RhIr4Cd2SiB2 (space group P4/mbm) by r²SCAN => volume of the conventional unit cell (20 atoms) 262.0 Å³
TbPo (space group Fm-3m) by r²SCAN => volume of the conventional unit cell 253.8 Å³, number of formula units Z 4
Zn6GeO8 (space group Fm-3m) by GGA-PBEsol => volume of the conventional unit cell (Z = 4) 612.8 Å³
ScSbF6 (space group P21) by r²SCAN+rVV10 => volume of the conventional unit cell 1226 Å³, number of atoms in the cell 80, volume per atom 15.33 Å³
Li2ZnGe (space group F-43m) by GGA-PBEsol => volume of the conventional unit cell 224.1 Å³, number of atoms in the cell 16, volume per atom 14.01 Å³
SiSn (space group P63/mmc) by GGA-PBE => volume of the conventional unit cell 91.07 Å³, number of formula units Z 2
VMnB4 (space group Pmmm) by GGA-PBEsol => volume of the conventional unit cell (6 atoms) 45.17 Å³, volume per atom 7.528 Å³
Rh2ZnB2 (space group I4/mmm) by MACE-MPA-0 (machine-learned potential) (remark: doubtful: it relaxed to a cell whose proportions differ from the given one's by over 8%) => volume of the conventional unit cell 112.4 Å³, number of formula units Z 2